DFT results

Q: What does GGA-PBEsol give for Ru2RhAl3 (P4/mmm)?
A: The lowest optical phonon at the zone centre (negative if imaginary) is 123.8 cm⁻¹.

Task: estimate the PBEsol+SOC result for quaternary Heusler MnFeCoGa (F-43m).
Answer: density of states within about 0.2 eV of the Fermi level 1.090 states/eV per atom, largest spin moment on one atom 2.700 μB and largest orbital moment on one atom, in size 0.044 μB

Q: What does r²SCAN give for Ca2Y3NpN6 (C2/m)?
A: The electrons per atom (filled shells, N 2p) is 4.2 and the band centre from the valence band top (filled shells, N 2p) is -2.35 eV.

Q: What does r²SCAN give for HfCo2Si2 (I4/mmm)?
A: The colour CIELAB (L*) is 73, the colour CIELAB (a*) is 1, the colour CIELAB (b*) is 4 and the colour CIELAB (C*) is 4.

Task: estimate the GGA-PBEsol result for zinc-blende indium monophosphide (F-43m) ((110)-plane biaxial strain: +1%).
Answer: lowest optical phonon at the zone centre (negative if imaginary) 287.9 cm⁻¹

Task: estimate the r²SCAN result for B33 HfNi (Cmcm).
Answer: superconducting temperature at other mu star (0.10) 0.26 K and superconducting temperature at other mu star (0.16) 0.00 K

Task: estimate the HSE result for Ba3Zr2O7 (Immm) (on the lattice of Ba3Ti2O7).
Answer: calculated smallest direct gap 5.064 eV

Task: estimate the r²SCAN result for La5Ni2 (C2/c).
Answer: states at the Fermi level 1.05 per eV per atom